CO2 (P42/mnm) was studied in MVS, where its threshold energy for strong absorption (10 per micrometer) equals 9.232 eV, its spectral reflectance at 589 nm equals 3.560 %, its refractive index at a wavelength of 589 nm equals 1.465, its optical extinction coefficient at a wavelength of 589 nm equals 0.000, its refractive index at a wavelength of 193 nm equals 1.621 and its optical extinction coefficient at a wavelength of 193 nm equals 0.000. Experiment gives CO2 (solid, Pa-3) a refractive index of 1.41 (at 589 nm).